Calculated properties

1. Ga2AlAs3 in Imm2, orthorhombic: MACE-MPA-0 (machine-learned potential) unit cell volume (Z = 2) 282.6 Å³
2. SrCaAu2Ga2 in P-3m1, trigonal: r2SCAN+SOC unit cell volume 138.0 Å³, number of formula units Z 1
3. MgCrB14 in Imma: DFT-r2SCAN unit cell volume (Z = 4) 494.7 Å³
4. BaCo2Ge2 in Fddd, orthorhombic: DFT-r2SCAN unit cell volume (40 atoms) 789.6 Å³, volume per atom 19.74 Å³
5. TiFeO3 in R3c: DFT-PBEsol unit cell volume (hexagonal axes, 30 atoms) 303.0 Å³
6. GaP in P42/mnm, tetragonal: GFN1-xTB (tight binding) unit cell volume (8 atoms) 189.5 Å³
7. LuTiTaO6 in P-31c, trigonal: DFT-r2SCAN unit cell volume 218.7 Å³, number of formula units Z 2
8. Li2PdAu in P4/mmm: DFT-r2SCAN unit cell volume (Z = 1) 56.44 Å³
9. Ga5AlAs6 in P31m: DFT-PBEsol unit cell volume (12 atoms) 272.8 Å³, volume per atom 22.73 Å³
10. chalcopyrite ZnSnAs2 in I-42d: rev-vdW-DF2 unit cell volume (Z = 4) 414.2 Å³
11. Mn2IrIn in F-43m, cubic: DFT-r2SCAN (remark: not the ground state) unit cell volume 254.5 Å³, number of formula units Z 4, volume per atom 15.91 Å³
12. InAl3N3As in P3m1, trigonal: DFT-PBEsol unit cell volume (8 atoms) 113.8 Å³